Calculated properties

Calculations on PbMg8Cd15Zn8O32 (C2/m) with r2SCANh yield a calculated band gap of 1.5 eV.
Calculations on monoclinic Mn5Co3O16 (Cm, monoclinic) with r2SCAN+U yield a free path beyond which half of the heat is carried at 300 K by the Boltzmann equation in r2SCAN+U of 178.9 nm and a share of the heat-carrying phonons' scattering that is by four-phonon collisions at 300 K by the Boltzmann equation in r2SCAN+U of 1.6 %.
Calculations on orthorhombic LNO327 (Cmcm, orthorhombic) with r2SCAN+U yield an absorption of a small sphere in water (400 to 700 nm) of 4.4 μm²/μm³ and an absorption of a small sphere in water (700 to 1350 nm) of 12 μm²/μm³.
With r2SCAN+rVV10, we obtain for triclinic C12H17ClN4O (P-1, triclinic) an electron density of states mass of 14 m_e, an effective density of conduction states at 300 K of 1.3e+21 per cm³, a distance to the next conduction band of 0.02 eV, a hole mass of 4.6 m_e, a hole density of states mass of 5.4 m_e and an effective density of valence states at 300 K of 3.1e+20 per cm³.